{"formula": "TaYB4", "sg": "P6/mmm, No. 191", "xc": "r2SCAN", "energy above the convex hull [meV/atom]": 0.0, "cohesive energy of the solid [eV/atom]": 6.93, "N(E_F) [per eV per atom]": 0.15, "unrenormalized Sommerfeld coefficient γ_0 [mJ/(mol K²)]": 2.10, "ρ [g/cm3]": 8.39, "formation enthalpy with spin-orbit coupling [eV/atom]": -0.786}
{"formula": "Al2PdFe", "sg": "P4/mmm, No. 123", "xc": "r2SCAN", "energy above the convex hull [meV/atom]": 10, "cohesive energy of the solid [eV/atom]": 4.57, "N(E_F) [per eV per atom]": 0.25, "unrenormalized Sommerfeld coefficient γ_0 [mJ/(mol K²)]": 2.32, "ρ [g/cm3]": 6.91}
{"formula": "Cu4Hf2ScGe4", "sg": "Immm, No. 71", "xc": "r2SCAN", "energy above the convex hull [meV/atom]": 24, "cohesive energy of the solid [eV/atom]": 4.83, "N(E_F) [per eV per atom]": 0.30, "unrenormalized Sommerfeld coefficient γ_0 [mJ/(mol K²)]": 7.7, "ρ [g/cm3]": 9.20, "formation enthalpy with spin-orbit coupling [eV/atom]": -0.479}
{"formula": "InTiHf6", "sg": "P4/mmm, No. 123", "xc": "r2SCAN", "energy above the convex hull [meV/atom]": 46, "cohesive energy of the solid [eV/atom]": 5.71, "N(E_F) [per eV per atom]": 1.19, "unrenormalized Sommerfeld coefficient γ_0 [mJ/(mol K²)]": 22.48, "ρ [g/cm3]": 11.96, "formation enthalpy with spin-orbit coupling [eV/atom]": -0.051}
{"formula": "Ni5Pt7", "sg": "Cmmm", "xc": "r2SCAN", "energy above the convex hull [meV/atom]": 48, "cohesive energy of the solid [eV/atom]": 5.33, "N(E_F) [per eV per atom]": 0.98, "unrenormalized Sommerfeld coefficient γ_0 [mJ/(mol K²)]": 27.6, "ρ [g/cm3]": 16.87, "formation enthalpy with spin-orbit coupling [eV/atom]": -0.072}
{"formula": "Rh2Ni5Cr", "sg": "I4/mmm, No. 139", "xc": "r2SCAN", "energy above the convex hull [meV/atom]": 106, "cohesive energy of the solid [eV/atom]": 4.66, "N(E_F) [per eV per atom]": 1.05, "unrenormalized Sommerfeld coefficient γ_0 [mJ/(mol K²)]": 19.68, "ρ [g/cm3]": 9.75}
{"formula": "Ga2Zn5Au", "sg": "Cm, No. 8", "xc": "r2SCAN", "energy above the convex hull [meV/atom]": 69, "cohesive energy of the solid [eV/atom]": 2.08, "N(E_F) [per eV per atom]": 0.27, "unrenormalized Sommerfeld coefficient γ_0 [mJ/(mol K²)]": 5.12, "ρ [g/cm3]": 8.22, "formation enthalpy with spin-orbit coupling [eV/atom]": -0.027}
{"formula": "Rh4FeTi5", "sg": "P4/mmm, No. 123", "xc": "r2SCAN", "energy above the convex hull [meV/atom]": 17, "cohesive energy of the solid [eV/atom]": 5.68, "N(E_F) [per eV per atom]": 0.71, "unrenormalized Sommerfeld coefficient γ_0 [mJ/(mol K²)]": 16.7, "ρ [g/cm3]": 8.11}
{"formula": "MoIrO6", "sg": "P21/c, No. 14", "xc": "r2SCAN", "energy above the convex hull [meV/atom]": 123, "cohesive energy of the solid [eV/atom]": 5.00, "N(E_F) [per eV per atom]": 0.15, "unrenormalized Sommerfeld coefficient γ_0 [mJ/(mol K²)]": 2.88, "ρ [g/cm3]": 6.27, "formation enthalpy with spin-orbit coupling [eV/atom]": -1.284}
{"formula": "Ag3PtLa4", "sg": "P4/mmm, No. 123", "xc": "r2SCAN", "energy above the convex hull [meV/atom]": 44, "cohesive energy of the solid [eV/atom]": 4.24, "N(E_F) [per eV per atom]": 0.86, "unrenormalized Sommerfeld coefficient γ_0 [mJ/(mol K²)]": 16.32, "ρ [g/cm3]": 8.30, "formation enthalpy with spin-orbit coupling [eV/atom]": -0.478}
{"formula": "Ti8ZnC4", "sg": "C2/m", "xc": "r2SCAN", "energy above the convex hull [meV/atom]": 44, "cohesive energy of the solid [eV/atom]": 6.03, "N(E_F) [per eV per atom]": 0.57, "unrenormalized Sommerfeld coefficient γ_0 [mJ/(mol K²)]": 17.4, "ρ [g/cm3]": 4.75}
{"formula": "SnNi2Sr", "sg": "P63/mmc, No. 194", "xc": "r2SCAN", "energy above the convex hull [meV/atom]": 77, "cohesive energy of the solid [eV/atom]": 3.91, "N(E_F) [per eV per atom]": 0.58, "unrenormalized Sommerfeld coefficient γ_0 [mJ/(mol K²)]": 5.48, "ρ [g/cm3]": 6.23, "formation enthalpy with spin-orbit coupling [eV/atom]": -0.321}
{"formula": "Ba5Rh2Au2", "sg": "Cmce", "xc": "r2SCAN", "energy above the convex hull [meV/atom]": 36, "cohesive energy of the solid [eV/atom]": 3.54, "N(E_F) [per eV per atom]": 0.70, "unrenormalized Sommerfeld coefficient γ_0 [mJ/(mol K²)]": 14.76, "ρ [g/cm3]": 7.23, "formation enthalpy with spin-orbit coupling [eV/atom]": -0.432}
{"formula": "ScNi4Au", "sg": "F-43m", "xc": "r2SCAN", "energy above the convex hull [meV/atom]": 0.0, "cohesive energy of the solid [eV/atom]": 4.72, "N(E_F) [per eV per atom]": 0.85, "unrenormalized Sommerfeld coefficient γ_0 [mJ/(mol K²)]": 12.00, "ρ [g/cm3]": 10.23, "formation enthalpy with spin-orbit coupling [eV/atom]": -0.384}
{"formula": "Zn2MgGd", "sg": "Fm-3m, No. 225", "xc": "r2SCAN", "energy above the convex hull [meV/atom]": 0.0, "cohesive energy of the solid [eV/atom]": 2.51, "N(E_F) [per eV per atom]": 0.33, "unrenormalized Sommerfeld coefficient γ_0 [mJ/(mol K²)]": 3.08, "ρ [g/cm3]": 6.52}
{"formula": "BiCoMg14", "sg": "P-6m2, No. 187", "xc": "r2SCAN", "energy above the convex hull [meV/atom]": 102, "cohesive energy of the solid [eV/atom]": 1.88, "N(E_F) [per eV per atom]": 0.39, "unrenormalized Sommerfeld coefficient γ_0 [mJ/(mol K²)]": 14.7, "ρ [g/cm3]": 2.88, "formation enthalpy with spin-orbit coupling [eV/atom]": 0.056}
{"formula": "YMg2SnN", "sg": "P4/mmm", "xc": "r2SCAN", "energy above the convex hull [meV/atom]": 46, "cohesive energy of the solid [eV/atom]": 4.01, "N(E_F) [per eV per atom]": 0.04, "unrenormalized Sommerfeld coefficient γ_0 [mJ/(mol K²)]": 0.50, "ρ [g/cm3]": 4.85, "formation enthalpy with spin-orbit coupling [eV/atom]": -0.896}
{"formula": "CuCoP", "sg": "P4/nmm, No. 129", "xc": "r2SCAN", "energy above the convex hull [meV/atom]": 76, "cohesive energy of the solid [eV/atom]": 4.26, "N(E_F) [per eV per atom]": 0.63, "unrenormalized Sommerfeld coefficient γ_0 [mJ/(mol K²)]": 4.47, "ρ [g/cm3]": 7.20}
{"formula": "Ga4MnCa", "sg": "Pmma, No. 51", "xc": "r2SCAN", "energy above the convex hull [meV/atom]": 118, "cohesive energy of the solid [eV/atom]": 3.06, "N(E_F) [per eV per atom]": 0.41, "unrenormalized Sommerfeld coefficient γ_0 [mJ/(mol K²)]": 5.76, "ρ [g/cm3]": 5.69}
{"formula": "Sn2CuNiLa", "sg": "P4/nmm, No. 129", "xc": "r2SCAN", "energy above the convex hull [meV/atom]": 44, "cohesive energy of the solid [eV/atom]": 4.32, "N(E_F) [per eV per atom]": 0.48, "unrenormalized Sommerfeld coefficient γ_0 [mJ/(mol K²)]": 5.70, "ρ [g/cm3]": 7.89, "formation enthalpy with spin-orbit coupling [eV/atom]": -0.519}
{"formula": "YCaS2", "sg": "R-3m, No. 166", "xc": "r2SCAN", "energy above the convex hull [meV/atom]": 18, "cohesive energy of the solid [eV/atom]": 5.37, "N(E_F) [per eV per atom]": 0.33, "unrenormalized Sommerfeld coefficient γ_0 [mJ/(mol K²)]": 3.16, "ρ [g/cm3]": 3.67}
{"formula": "YRu2Al2B", "sg": "P4/mmm", "xc": "r2SCAN", "energy above the convex hull [meV/atom]": 3, "cohesive energy of the solid [eV/atom]": 5.71, "N(E_F) [per eV per atom]": 0.39, "unrenormalized Sommerfeld coefficient γ_0 [mJ/(mol K²)]": 5.58, "ρ [g/cm3]": 6.23}
{"formula": "CoCa2C4", "sg": "Ibam, No. 72", "xc": "r2SCAN", "energy above the convex hull [meV/atom]": 99, "cohesive energy of the solid [eV/atom]": 5.72, "N(E_F) [per eV per atom]": 0.10, "unrenormalized Sommerfeld coefficient γ_0 [mJ/(mol K²)]": 1.61, "ρ [g/cm3]": 3.20}
{"formula": "IrRu2", "sg": "Pnma, No. 62", "xc": "r2SCAN", "energy above the convex hull [meV/atom]": 0.0, "cohesive energy of the solid [eV/atom]": 6.63, "N(E_F) [per eV per atom]": 0.75, "unrenormalized Sommerfeld coefficient γ_0 [mJ/(mol K²)]": 5.31, "ρ [g/cm3]": 15.91, "formation enthalpy with spin-orbit coupling [eV/atom]": -0.062}
{"formula": "Mn2Tm", "sg": "P63/mmc, No. 194", "xc": "r2SCAN", "energy above the convex hull [meV/atom]": 10, "N(E_F) [per eV per atom]": 0.73, "unrenormalized Sommerfeld coefficient γ_0 [mJ/(mol K²)]": 5.19, "ρ [g/cm3]": 8.03, "net magnetisation without the 4f contribution [μB per formula unit]": 0.00}
{"formula": "Ga2Pd2La", "sg": "I4/mmm, No. 139", "xc": "r2SCAN", "energy above the convex hull [meV/atom]": 35, "cohesive energy of the solid [eV/atom]": 4.40, "N(E_F) [per eV per atom]": 0.71, "unrenormalized Sommerfeld coefficient γ_0 [mJ/(mol K²)]": 8.40, "ρ [g/cm3]": 8.27}
{"formula": "Ti6C4As", "sg": "Cmcm, No. 63", "xc": "r2SCAN", "energy above the convex hull [meV/atom]": 0.0, "cohesive energy of the solid [eV/atom]": 6.61, "N(E_F) [per eV per atom]": 0.22, "unrenormalized Sommerfeld coefficient γ_0 [mJ/(mol K²)]": 5.6, "ρ [g/cm3]": 5.21}
{"formula": "PrAu2In", "sg": "Fm-3m", "xc": "r2SCAN", "remark": "4f levels left out", "energy above the convex hull [meV/atom]": 0.0, "N(E_F) [per eV per atom]": 0.37, "unrenormalized Sommerfeld coefficient γ_0 [mJ/(mol K²)]": 3.48, "ρ [g/cm3]": 11.91, "formation enthalpy with spin-orbit coupling [eV/atom]": -0.741}
{"formula": "IrCu2Sr3O9", "sg": "P-3m1, No. 164", "xc": "r2SCAN", "energy above the convex hull [meV/atom]": 52, "cohesive energy of the solid [eV/atom]": 4.79, "N(E_F) [per eV per atom]": 0.17, "unrenormalized Sommerfeld coefficient γ_0 [mJ/(mol K²)]": 6.1, "ρ [g/cm3]": 6.81, "formation enthalpy with spin-orbit coupling [eV/atom]": -1.741}
{"formula": "AlZn2AuLa", "sg": "Imm2, No. 44", "xc": "r2SCAN", "energy above the convex hull [meV/atom]": 28, "cohesive energy of the solid [eV/atom]": 3.36, "N(E_F) [per eV per atom]": 0.52, "unrenormalized Sommerfeld coefficient γ_0 [mJ/(mol K²)]": 6.15, "ρ [g/cm3]": 8.09, "formation enthalpy with spin-orbit coupling [eV/atom]": -0.597}
{"formula": "Ti2CrTe6", "sg": "P-3m1, No. 164", "xc": "r2SCAN+rVV10", "energy above the convex hull [meV/atom]": 6, "cohesive energy of the solid [eV/atom]": 3.85, "N(E_F) [per eV per atom]": 0.41, "unrenormalized Sommerfeld coefficient γ_0 [mJ/(mol K²)]": 8.64, "ρ [g/cm3]": 6.28, "formation enthalpy with spin-orbit coupling [eV/atom]": -0.674}
{"formula": "CoHf2", "sg": "Pnma, No. 62", "xc": "r2SCAN", "energy above the convex hull [meV/atom]": 51, "cohesive energy of the solid [eV/atom]": 6.04, "N(E_F) [per eV per atom]": 0.73, "unrenormalized Sommerfeld coefficient γ_0 [mJ/(mol K²)]": 5.16, "ρ [g/cm3]": 12.86, "formation enthalpy with spin-orbit coupling [eV/atom]": -0.231}